Simulation summary

Q: What does r²SCAN+D3(BJ)-ATM give for AlGa<sub>2</sub>InO<sub>6</sub> (R-3, #148) ((0001) in-plane biaxial strain of +0.75%)?
A: The lowest optical phonon frequency at Γ (imaginary shown as negative) is 117.3 cm^-1, the one-third of the trace of the high-frequency dielectric tensor is 3.755, the orientationally averaged refractive index in the long-wavelength limit is 1.938 and the optical anisotropy Δn (n<sub>e</sub> − n<sub>o</sub>) is -0.162.